Simulation summary

CeAuAl3 (I4mm) | r2SCAN meta-GGA | unit-cell volume 203.7 Å³ | number of atoms in the cell 10
Ag5NBr2 (R-3m) | r2SCAN meta-GGA | unit-cell volume (hexagonal axes) 500.6 Å³ | number of formula units Z 3 | volume per atom 20.86 Å³
La2TiCoO6 (Fm-3m) | SevenNet-l3i5 (machine-learned potential) | unit-cell volume 491.8 Å³ | number of atoms in the cell 40
Rb3LuBr4Cl2 (P-1) | DFT (PBEsol) | unit-cell volume 367.4 Å³ | number of atoms in the cell 10
Pr5NiSb2 (Pbam) | r²SCAN+rVV10 | unit-cell volume 474.9 Å³ | number of formula units Z 2
TiIrGe (P-6m2) | PET-OMat-S (machine-learned potential) | unit-cell volume 45.87 Å³ | number of formula units Z 1
Mg2CdP2 (P3m1) | r2SCAN meta-GGA | unit-cell volume 99.85 Å³ | number of atoms in the cell 5
cadmium sulfide (R3m) | r2SCAN meta-GGA | unit-cell volume (hexagonal axes, 18 atoms) 457.1 Å³
InBSeF4 (F-43m) | DFT (PBE) | unit-cell volume 406.1 Å³ | number of formula units Z 4
Ba8Pb2AsP (Amm2) | AM05 | unit-cell volume 954.7 Å³ | number of atoms in the cell 24 | volume per atom 39.78 Å³
SiHfO4 (P4/nbm) | DFT (PBEsol) | unit-cell volume 113.8 Å³ | number of atoms in the cell 12 | volume per atom 9.484 Å³
Sr2WO5 (C2/c) | r2SCAN meta-GGA | unit-cell volume 468.8 Å³ | number of formula units Z 4
Ba2Mg3CdAs4 (C222) | HSE06+D3 | unit-cell volume 486.6 Å³ | number of atoms in the cell 20 | volume per atom 24.33 Å³
LaWO4 (C2/c) | DFT (PBEsol) | unit-cell volume (Z = 4) 321.0 Å³
MgCdHgS3 (Imm2) | DFT-LDA (remark: doubtful: the cell isn't fully relaxed) | unit-cell volume (12 atoms) 285.8 Å³
BaSiF6 (Fm-3m) | DFT-LDA | unit-cell volume (32 atoms) 595.7 Å³ | volume per atom 18.62 Å³
Ge7C (P-43m) | r2SCAN meta-GGA | unit-cell volume 158.2 Å³ | number of formula units Z 1
HfSnSi2O8 (I-4m2) | MACE-MPA-0 (machine-learned potential) | unit-cell volume (Z = 2) 263.7 Å³
Fe2NiPb (F-43m) | r2SCAN meta-GGA | unit-cell volume (16 atoms) 228.7 Å³ | volume per atom 14.30 Å³
LiCuSe (F-43m) | r2SCAN meta-GGA | unit-cell volume (12 atoms) 195.1 Å³ | volume per atom 16.26 Å³
ScZrCoSi2 (C2/m) | MACE-MPA-0 (machine-learned potential) | unit-cell volume 317.8 Å³ | number of formula units Z 4 | volume per atom 15.89 Å³
W16AgAu (C2/m) | r2SCAN meta-GGA | unit-cell volume (36 atoms) 580.0 Å³ | volume per atom 16.11 Å³
Mg2SiSe4 (P-3m1) | DFT (PBEsol) | unit-cell volume (14 atoms) 322.5 Å³ | volume per atom 23.04 Å³
hcp Zn (P63/mmc) | r2SCAN meta-GGA | unit-cell volume 28.38 Å³ | number of atoms in the cell 2